With r2SCAN, we obtain for orthorhombic La₃SiN₄F in Pnma, no. 62 a 5d orbital population per La atom (occupied states) of 1.3, an occupied La 5d band center relative to the valence band maximum of -2.40 eV, a 4f orbital population per La atom (occupied states) of 0.2, an occupied La 4f band center relative to the valence band maximum of -1.57 eV, a 3p orbital population per Si atom (occupied states) of 0.9 and an occupied Si 3p band center relative to the valence band maximum of -3.42 eV.

Calculations on orthorhombic HfCuAl in Amm2, no. 38 with r2SCAN yield a 5d orbital population per Hf atom (occupied states) of 3.2, a hafnium 5d band centre (filled states only, Fermi level at zero) of -1.94 eV, a 3d orbital population per Cu atom (occupied states) of 9.7, a copper 3d band centre (filled states only, Fermi level at zero) of -3.49 eV, a 3p orbital population per Al atom (occupied states) of 2.5 and an aluminum 3p band centre (filled states only, Fermi level at zero) of -3.42 eV.

Calculations on α′H-Ca2SiO4 in Pnma with r2SCAN yield a 3p orbital population per Si atom (occupied states) of 0.9, an occupied Si 3p band center relative to the valence band maximum of -3.64 eV, a 2p orbital population per O atom (occupied states) of 5.3 and an occupied O 2p band center relative to the valence band maximum of -2.09 eV.

Calculations on orthorhombic BaSrInGa in Amm2, no. 38 with r2SCAN yield a 4s orbital population per Ga atom (occupied states) of 1.5, a gallium 4s band centre (filled states only, Fermi level at zero) of -5.64 eV, a 4p orbital population per Ga atom (occupied states) of 2.8 and a gallium 4p band centre (filled states only, Fermi level at zero) of -1.25 eV.

With r2SCAN, we obtain for NbNiCuAl in F-43m a 4d orbital population per Nb atom (occupied states) of 4.5, a niobium 4d band centre (filled states only, Fermi level at zero) of -3.24 eV, a 3d orbital population per Ni atom (occupied states) of 8.8, a nickel 3d band centre (filled states only, Fermi level at zero) of -2.59 eV, a 3d orbital population per Cu atom (occupied states) of 9.6 and a copper 3d band centre (filled states only, Fermi level at zero) of -4.12 eV.

With r2SCAN+rVV10, we obtain for tetragonal Cs₂PoBr₄Cl₂ in I4/mmm, no. 139 a 5p orbital population per Cs atom (occupied states) of 6.0, an occupied Cs 5p band center relative to the valence band maximum of -6.57 eV, a 6p orbital population per Po atom (occupied states) of 2.6, a 4p orbital population per Br atom (occupied states) of 5.5, an occupied Br 4p band center relative to the valence band maximum of -1.25 eV and a 3p orbital population per Cl atom (occupied states) of 5.5.

With r2SCAN, we obtain for cubic NbMoCr₄ in F-43m, no. 216 a 4d orbital population per Nb atom (occupied states) of 4.2, a niobium 4d band centre (filled states only, Fermi level at zero) of -2.48 eV, a 4d orbital population per Mo atom (occupied states) of 5.2, a molybdenum 4d band centre (filled states only, Fermi level at zero) of -2.54 eV, a 3d orbital population per Cr atom (occupied states) of 5.1 and a chromium 3d band centre (filled states only, Fermi level at zero) of -2.19 eV.

Calculations on tetragonal Zr₄TiCu in P4/mmm, no. 123 with r2SCAN yield a 4d orbital population per Zr atom (occupied states) of 3.2, a zirconium 4d band centre (filled states only, Fermi level at zero) of -1.46 eV, a 3d orbital population per Ti atom (occupied states) of 2.8, a titanium 3d band centre (filled states only, Fermi level at zero) of -1.12 eV, a 3d orbital population per Cu atom (occupied states) of 9.7 and a copper 3d band centre (filled states only, Fermi level at zero) of -3.44 eV.

Calculations on monoclinic ordered W₀.₂Mo₀.₈ in C2/m, no. 12 with r2SCAN yield a 5d orbital population per W atom (occupied states) of 4.8, a tungsten 5d band centre (filled states only, Fermi level at zero) of -3.10 eV, a 4d orbital population per Mo atom (occupied states) of 5.2 and a molybdenum 4d band centre (filled states only, Fermi level at zero) of -3.02 eV.

With r2SCAN, we obtain for trigonal Tl₃V₅O₁₄ in P31m, no. 157 a 6s orbital population per Tl atom (occupied states) of 1.9, an occupied Tl 6s band center relative to the valence band maximum of -2.15 eV, a 6p orbital population per Tl atom (occupied states) of 0.4, an occupied Tl 6p band center relative to the valence band maximum of -2.92 eV, a 3d orbital population per V atom (occupied states) of 2.9 and an occupied V 3d band center relative to the valence band maximum of -3.56 eV.

With r2SCAN, we obtain for Ta4Nb4Au in I4/mmm a 5d orbital population per Ta atom (occupied states) of 3.9, a tantalum 5d band centre (filled states only, Fermi level at zero) of -1.98 eV, a 4d orbital population per Nb atom (occupied states) of 4.3, a niobium 4d band centre (filled states only, Fermi level at zero) of -1.80 eV, a 5d orbital population per Au atom (occupied states) of 9.4 and a gold 5d band centre (filled states only, Fermi level at zero) of -5.81 eV.

Calculations on tetragonal SrPtAuSn₂ in P4/nmm, no. 129 with r2SCAN yield a 5d orbital population per Pt atom (occupied states) of 9.1, a platinum 5d band centre (filled states only, Fermi level at zero) of -3.63 eV, a 5d orbital population per Au atom (occupied states) of 9.7, a gold 5d band centre (filled states only, Fermi level at zero) of -4.81 eV, a 5s orbital population per Sn atom (occupied states) of 1.6 and a tin 5s band centre (filled states only, Fermi level at zero) of -7.64 eV.

With r2SCAN, we obtain for rhombohedral BaPdZnIn in R3m, no. 160 a 5s orbital population per In atom (occupied states) of 1.6, an indium 5s band centre (filled states only, Fermi level at zero) of -5.29 eV, a 5p orbital population per In atom (occupied states) of 2.9 and an indium 5p band centre (filled states only, Fermi level at zero) of -1.97 eV.

Calculations on Y2Sc4Ge3O2 in I4/mmm with r2SCAN yield a 4p orbital population per Ge atom (occupied states) of 3.4, a germanium 4p band centre (filled states only, Fermi level at zero) of -2.38 eV, a 2p orbital population per O atom (occupied states) of 4.9 and an oxygen 2p band centre (filled states only, Fermi level at zero) of -6.27 eV.

Calculations on Cu2Ag3In4 in C2/m with r2SCAN yield a 3d orbital population per Cu atom (occupied states) of 9.8, a copper 3d band centre (filled states only, Fermi level at zero) of -3.29 eV, a 4d orbital population per Ag atom (occupied states) of 9.8, a silver 4d band centre (filled states only, Fermi level at zero) of -5.24 eV, a 5s orbital population per In atom (occupied states) of 1.3 and an indium 5s band centre (filled states only, Fermi level at zero) of -5.65 eV.

Calculations on La4Ag3In2 in C2/m with r2SCAN yield a 5d orbital population per La atom (occupied states) of 2.2, a lanthanum 5d band centre (filled states only, Fermi level at zero) of -1.78 eV, a 4f orbital population per La atom (occupied states) of 0.1, a lanthanum 4f band centre (filled states only, Fermi level at zero) of -1.37 eV, a 4d orbital population per Ag atom (occupied states) of 9.7 and a silver 4d band centre (filled states only, Fermi level at zero) of -5.10 eV.

With r2SCAN+U+rVV10, we obtain for monoclinic MnInBr₂Cl in P2₁/m, no. 11 a 3d orbital population per Mn atom (occupied states) of 5.2, an occupied Mn 3d band center relative to the valence band maximum of -3.48 eV, a 5s orbital population per In atom (occupied states) of 1.9, an occupied In 5s band center relative to the valence band maximum of -2.00 eV, a 5p orbital population per In atom (occupied states) of 0.8 and a 4p orbital population per Br atom (occupied states) of 5.5.

Calculations on rhombohedral Zr₂ZnGa₃ in R-3m, no. 166 with r2SCAN yield a 4d orbital population per Zr atom (occupied states) of 3.2, a zirconium 4d band centre (filled states only, Fermi level at zero) of -1.74 eV, a 3d orbital population per Zn atom (occupied states) of 9.9, a zinc 3d band centre (filled states only, Fermi level at zero) of -7.75 eV, a 4s orbital population per Ga atom (occupied states) of 1.0 and a gallium 4s band centre (filled states only, Fermi level at zero) of -7.20 eV.

With r2SCAN, we obtain for Sr2NiPd4Sb3 in P-4m2 a 3d orbital population per Ni atom (occupied states) of 8.8, a nickel 3d band centre (filled states only, Fermi level at zero) of -1.62 eV, a 4d orbital population per Pd atom (occupied states) of 9.4, a palladium 4d band centre (filled states only, Fermi level at zero) of -3.29 eV, a 5s orbital population per Sb atom (occupied states) of 1.6 and an antimony 5s band centre (filled states only, Fermi level at zero) of -9.88 eV.

Calculations on orthorhombic La₂Ru₂Al in Cmce, no. 64 with r2SCAN yield a 5d orbital population per La atom (occupied states) of 2.2, a lanthanum 5d band centre (filled states only, Fermi level at zero) of -2.14 eV, a 4f orbital population per La atom (occupied states) of 0.2, a lanthanum 4f band centre (filled states only, Fermi level at zero) of -1.59 eV, a 4d orbital population per Ru atom (occupied states) of 7.5 and a ruthenium 4d band centre (filled states only, Fermi level at zero) of -1.88 eV.

Calculations on trigonal Sr₃Mn₂NbO₉ in P-3m1, no. 164 with r2SCAN+U yield a 3d orbital population per Mn atom (occupied states) of 4.8, an occupied Mn 3d band center relative to the valence band maximum of -4.60 eV, a 4d orbital population per Nb atom (occupied states) of 2.6, an occupied Nb 4d band center relative to the valence band maximum of -5.18 eV, a 2p orbital population per O atom (occupied states) of 5.1 and an occupied O 2p band center relative to the valence band maximum of -3.52 eV.

Calculations on orthorhombic YCo₂CP in Cmcm, no. 63 with r2SCAN yield a 4d orbital population per Y atom (occupied states) of 2.2, a 3d orbital population per Co atom (occupied states) of 7.8, a cobalt 3d band centre (filled states only, Fermi level at zero) of -2.68 eV, a 2p orbital population per C atom (occupied states) of 3.2, a carbon 2p band centre (filled states only, Fermi level at zero) of -4.37 eV and a 3p orbital population per P atom (occupied states) of 3.7.

With r2SCAN+rVV10, we obtain for Rb2Hg2PuTe4 in C2/m a 4p orbital population per Rb atom (occupied states) of 6.0, a rubidium 4p band centre (filled states only, Fermi level at zero) of -12.58 eV, a 5d orbital population per Hg atom (occupied states) of 9.9, a mercury 5d band centre (filled states only, Fermi level at zero) of -7.94 eV, a 6d orbital population per Pu atom (occupied states) of 2.0 and a 5f orbital population per Pu atom (occupied states) of 5.6.

With r2SCAN, we obtain for monoclinic Ti₂Pd₅Pt₅ in C2/m, no. 12 a 3d orbital population per Ti atom (occupied states) of 2.7, a titanium 3d band centre (filled states only, Fermi level at zero) of -2.78 eV, a 4d orbital population per Pd atom (occupied states) of 9.3, a palladium 4d band centre (filled states only, Fermi level at zero) of -3.01 eV, a 5d orbital population per Pt atom (occupied states) of 9.0 and a platinum 5d band centre (filled states only, Fermi level at zero) of -3.41 eV.

With r2SCAN, we obtain for orthorhombic Eu₂Ta₂O₇ in Cmcm, no. 63 a 5d orbital population per Eu atom (occupied states) of 0.8, a europium 5d band centre (filled states only, Fermi level at zero) of -6.17 eV, a 4f orbital population per Eu atom (occupied states) of 6.8, a europium 4f band centre (filled states only, Fermi level at zero) of -0.38 eV, a 5d orbital population per Ta atom (occupied states) of 2.4 and a tantalum 5d band centre (filled states only, Fermi level at zero) of -7.21 eV.

Calculations on rhombohedral Tl₂BiInI₆ in R3, no. 146 with r2SCAN+rVV10 yield a 6s orbital population per Tl atom (occupied states) of 2.0, an occupied Tl 6s band center relative to the valence band maximum of -5.10 eV, a 6p orbital population per Tl atom (occupied states) of 0.9, a 6s orbital population per Bi atom (occupied states) of 2.0, an occupied Bi 6s band center relative to the valence band maximum of -11.39 eV and a 6p orbital population per Bi atom (occupied states) of 2.3.

Calculations on monoclinic Li₂ZrO₃ with r2SCAN yield a 4d orbital population per Zr atom (occupied states) of 1.8, an occupied Zr 4d band center relative to the valence band maximum of -2.75 eV, a 2p orbital population per O atom (occupied states) of 5.1 and an occupied O 2p band center relative to the valence band maximum of -1.65 eV.

With r2SCAN, we obtain for Y4MnIn in C2/m a 4d orbital population per Y atom (occupied states) of 2.1, an yttrium 4d band centre (filled states only, Fermi level at zero) of -1.22 eV, a 3d orbital population per Mn atom (occupied states) of 5.6, a manganese 3d band centre (filled states only, Fermi level at zero) of -2.77 eV, a 5s orbital population per In atom (occupied states) of 1.2 and an indium 5s band centre (filled states only, Fermi level at zero) of -5.61 eV.

With r2SCAN, we obtain for La3AlGe3 in Imm2 a 5d orbital population per La atom (occupied states) of 2.2, a lanthanum 5d band centre (filled states only, Fermi level at zero) of -1.86 eV, a 4f orbital population per La atom (occupied states) of 0.1, a lanthanum 4f band centre (filled states only, Fermi level at zero) of -1.62 eV, a 3p orbital population per Al atom (occupied states) of 2.0 and an aluminum 3p band centre (filled states only, Fermi level at zero) of -3.16 eV.

With r2SCAN+rVV10, we obtain for triclinic C₁₅H₁₆INORu in P-1, no. 2 a 2p orbital population per N atom (occupied states) of 3.5, an occupied N 2p band center relative to the valence band maximum of -5.88 eV, a 1s orbital population per H atom (occupied states) of 0.7, an occupied H 1s band center relative to the valence band maximum of -6.22 eV, a 4d orbital population per Ru atom (occupied states) of 6.9 and an occupied Ru 4d band center relative to the valence band maximum of -2.10 eV.

Calculations on monoclinic Fr₂SnTe₂Se in C2/m, no. 12 with r2SCAN+rVV10 yield a 5s orbital population per Sn atom (occupied states) of 1.3, an occupied Sn 5s band center relative to the valence band maximum of -7.51 eV, a 5p orbital population per Sn atom (occupied states) of 2.2, a 5s orbital population per Te atom (occupied states) of 1.8, an occupied Te 5s band center relative to the valence band maximum of -9.72 eV and a 5p orbital population per Te atom (occupied states) of 4.8.

With r2SCAN, we obtain for triclinic CsPTeO₅ in P-1, no. 2 a 5p orbital population per Te atom (occupied states) of 1.9, an occupied Te 5p band center relative to the valence band maximum of -4.54 eV, a 2p orbital population per O atom (occupied states) of 5.0 and an occupied O 2p band center relative to the valence band maximum of -2.70 eV.